{"formula": "Gd5Bi3", "sg": "P63/mcm", "xc": "r²SCAN+rVV10", "ΔE_hull [meV atom⁻¹]": 0.0, "E_coh [eV per atom]": 4.55, "density of states at the Fermi level [per eV per atom]": 0.37, "bare electronic specific heat coefficient γ [mJ/(mol K²)]": 7.04, "density ρ [g/cm³]": 9.88, "DFT+SOC formation energy [eV per atom]": -0.889}
{"formula": "NiZrTe2", "sg": "Cmce", "xc": "r²SCAN+rVV10", "ΔE_hull [meV atom⁻¹]": 14, "E_coh [eV per atom]": 4.77, "density of states at the Fermi level [per eV per atom]": 0.21, "bare electronic specific heat coefficient γ [mJ/(mol K²)]": 1.96, "density ρ [g/cm³]": 6.80, "DFT+SOC formation energy [eV per atom]": -0.790}
{"formula": "Ni3In7", "sg": "Im-3m", "xc": "DFT-r2SCAN", "ΔE_hull [meV atom⁻¹]": 0.0, "E_coh [eV per atom]": 3.26, "density of states at the Fermi level [per eV per atom]": 0.21, "bare electronic specific heat coefficient γ [mJ/(mol K²)]": 5.0, "density ρ [g/cm³]": 8.39}
{"formula": "La3Pd2Ge4", "sg": "C2/m", "xc": "DFT-r2SCAN", "ΔE_hull [meV atom⁻¹]": 1, "E_coh [eV per atom]": 4.94, "density of states at the Fermi level [per eV per atom]": 0.50, "bare electronic specific heat coefficient γ [mJ/(mol K²)]": 10.53, "density ρ [g/cm³]": 7.28}
{"formula": "CsNpAu2Sb2", "sg": "P-3m1", "xc": "r²SCAN+rVV10", "ΔE_hull [meV atom⁻¹]": 0.0, "E_coh [eV per atom]": 3.82, "density of states at the Fermi level [per eV per atom]": 0.13, "bare electronic specific heat coefficient γ [mJ/(mol K²)]": 1.80, "density ρ [g/cm³]": 9.11}
{"formula": "YCuSn", "sg": "Pnma", "xc": "DFT-r2SCAN", "ΔE_hull [meV atom⁻¹]": 40, "E_coh [eV per atom]": 4.40, "density of states at the Fermi level [per eV per atom]": 0.30, "bare electronic specific heat coefficient γ [mJ/(mol K²)]": 2.10, "density ρ [g/cm³]": 7.01, "DFT+SOC formation energy [eV per atom]": -0.642}
{"formula": "BaRh2Sn3", "sg": "Cmcm", "xc": "DFT-r2SCAN", "ΔE_hull [meV atom⁻¹]": 57, "E_coh [eV per atom]": 4.36, "density of states at the Fermi level [per eV per atom]": 0.38, "bare electronic specific heat coefficient γ [mJ/(mol K²)]": 5.34, "density ρ [g/cm³]": 8.23, "DFT+SOC formation energy [eV per atom]": -0.571}
{"formula": "FeHgAsO", "sg": "P4/nmm", "xc": "DFT-r2SCAN", "ΔE_hull [meV atom⁻¹]": 393, "E_coh [eV per atom]": 3.06, "density of states at the Fermi level [per eV per atom]": 0.11, "bare electronic specific heat coefficient γ [mJ/(mol K²)]": 1.04, "density ρ [g/cm³]": 7.48, "DFT+SOC formation energy [eV per atom]": -0.368}
{"formula": "Sr2BiGeS5", "sg": "Cmc21", "xc": "r²SCAN+rVV10", "ΔE_hull [meV atom⁻¹]": 36, "E_coh [eV per atom]": 4.21, "density of states at the Fermi level [per eV per atom]": 0.04, "bare electronic specific heat coefficient γ [mJ/(mol K²)]": 0.81, "density ρ [g/cm³]": 4.63, "DFT+SOC formation energy [eV per atom]": -1.305}
{"formula": "La3In2", "sg": "Immm", "xc": "DFT-r2SCAN", "ΔE_hull [meV atom⁻¹]": 17, "E_coh [eV per atom]": 3.87, "density of states at the Fermi level [per eV per atom]": 0.74, "bare electronic specific heat coefficient γ [mJ/(mol K²)]": 8.65, "density ρ [g/cm³]": 6.67}
{"formula": "AlHf4N3", "sg": "P63/mmc", "xc": "DFT-r2SCAN", "ΔE_hull [meV atom⁻¹]": 21, "E_coh [eV per atom]": 6.97, "density of states at the Fermi level [per eV per atom]": 0.23, "bare electronic specific heat coefficient γ [mJ/(mol K²)]": 4.32, "density ρ [g/cm³]": 11.94, "DFT+SOC formation energy [eV per atom]": -1.539}
{"formula": "Ca2Au2Zn3", "sg": "C2/m", "xc": "DFT-r2SCAN", "ΔE_hull [meV atom⁻¹]": 47, "E_coh [eV per atom]": 2.74, "density of states at the Fermi level [per eV per atom]": 0.41, "bare electronic specific heat coefficient γ [mJ/(mol K²)]": 6.79, "density ρ [g/cm³]": 7.88, "DFT+SOC formation energy [eV per atom]": -0.551}
{"formula": "CaYPt10", "sg": "Pmmm", "xc": "DFT-r2SCAN", "ΔE_hull [meV atom⁻¹]": 0.0, "E_coh [eV per atom]": 5.92, "density of states at the Fermi level [per eV per atom]": 0.65, "bare electronic specific heat coefficient γ [mJ/(mol K²)]": 18.5, "density ρ [g/cm³]": 15.91, "DFT+SOC formation energy [eV per atom]": -0.645}
{"formula": "Ag4InGa4", "sg": "P42/nmc", "xc": "DFT-r2SCAN", "ΔE_hull [meV atom⁻¹]": 69, "E_coh [eV per atom]": 2.76, "density of states at the Fermi level [per eV per atom]": 0.26, "bare electronic specific heat coefficient γ [mJ/(mol K²)]": 5.58, "density ρ [g/cm³]": 8.12}
{"formula": "MoNiAu2", "sg": "P4mm", "xc": "DFT-r2SCAN", "ΔE_hull [meV atom⁻¹]": 111, "E_coh [eV per atom]": 4.19, "density of states at the Fermi level [per eV per atom]": 0.69, "bare electronic specific heat coefficient γ [mJ/(mol K²)]": 6.52, "density ρ [g/cm³]": 15.03, "DFT+SOC formation energy [eV per atom]": 0.077}
{"formula": "AgSe3", "sg": "I4/mmm", "xc": "DFT-r2SCAN", "ΔE_hull [meV atom⁻¹]": 118, "E_coh [eV per atom]": 2.56, "density of states at the Fermi level [per eV per atom]": 0.23, "bare electronic specific heat coefficient γ [mJ/(mol K²)]": 2.12, "density ρ [g/cm³]": 6.64}